Simulation summary

According to r2SCAN+rVV10 shifted to the HSE06 gap, the thallium bismuth copper chloride Tl2BiCuCl6 [I4mm] has a n∞ of 2.28, a high-frequency dielectric constant of 5.20, an optical constant n at 589 nm of 2.48, a birefringence Δn at long wavelengths of 0.008, a birefringence Δn at 589 nm of 0.013 and a photon energy at which the direct absorption coefficient reaches 1 μm⁻¹ of 3.04 eV.
According to r2SCAN+rVV10, fcc Co(111) deposited on cubic LaSe(100) has an ideal work of separation of 2.04 J m-2, a shortest interatomic distance across the interface of 2.56 Å and a Φ(film) − Φ(substrate) of 2.81 eV.
According to r2SCAN+rVV10, AsHgSbSn3 [P2_1/m] has a partial DOS of Hg 5d states at EF per eV and Hg atom of 0.018, a partial DOS of Sn 5s states at EF per eV and Sn atom of 0.065, a partial DOS of Sn 5p states at EF per eV and Sn atom of 0.43, a partial DOS of Sb 5s states at EF per eV and Sb atom of 0.058, a partial DOS of Sb 5p states at EF per eV and Sb atom of 0.38 and a partial DOS of As 4s states at EF per eV and As atom of 0.065.
At the HSE06 level, P in place of Si at the interface of TiSi(010) on Si(110) (1.59×10¹⁴ per cm²) (remark: an idealized interface; the same calculation in r2SCAN failed its lab check) shows a Schottky barrier height for electrons, φBn of 0.40 eV and a p-type Schottky barrier height of 0.75 eV.
In experiments on SZn (P63mc), the band gap is 3.85 eV (4H). At the MN15 level, 4H-SZn [P6_3mc] shows a calculated smallest valence-to-conduction band gap at the same k-point of 4.914 eV.
At the r2SCAN with HSE06 band edges level, a S_F center in Ba2FInO3 [P4/nmm] (growth conditions giving the lowest defect formation energy) (remark: further charges may be stable) shows an E_f(q = 0, EF = E_VBM) of 2.01 eV and an E_f(q = -1, EF = E_VBM) of 2.64 eV.
According to r2SCAN+rVV10 with HSE06 band edges, a Se_Te center in Al2Se2Te [I4_1md] has an E(0/+1) - E_VBM of 0.15 eV and a donor ionization energy (0/+1) of 3.14 eV.
At the PBEsol level, ordered Co2Si0.5Ge0.5 [Pmn2_1] shows a longitudinal acoustic velocity (polycrystalline average) of 6.555 km s⁻¹, a shear sound speed (polycrystalline) of 3.485 km s⁻¹ and an elastic Debye temperature θD of 526.7 K.
At the HSE06 level, C on O's site next to Mg on In's site in bixbyite In2O3 [Ia-3] (remark: C_O–Mg_In(+3) has rearranged away from the named sites) shows a net magnetic moment of the defect with charge +3 of 0 μ_B.
At the PBEsol level, the (10-10) face of HfZr2Co3 intermetallic [P-3m1] (slab thickness = 7.7 Å) shows a calculated band gap Eg of 0.00 eV.
At the rev-vdW-DF2 level, the (1 0 0) face of Zr4PtCu intermetallic [I422] (slab thickness = 13.3 Å) (remark: doubtful: it includes the strain energy of another functional's geometry) shows an E_surf of 1.99 J m-2.
At the SCAN level, ullmannite-type IrSbSe shows a total magnetic moment per atom of 0.00 μ_B/atom.
At the r2SCAN level, the (10-10) face of ruthenium boride Ru7B3 [P6_3mc] shows a work function φ of 4.74 eV.
According to r2SCAN, Ag3Se5TeTl3 [Cm] has an average distance d_avg from Se to the 6 nearest atoms of 2.879 Å and an average distance d_avg from Te to the 6 nearest atoms of 2.985 Å.
According to r2SCAN, Si2(CN2)N2 [Aea2] has a total magnetic moment per atom of 0.00 μ_B/atom.
At the PBEsol level, a Si_Se center in rock-salt MgSe (1/27 substitution) shows a net spin magnetisation per cell of 2 μ_B and a largest atomic spin magnetic moment of 0.736 μ_B.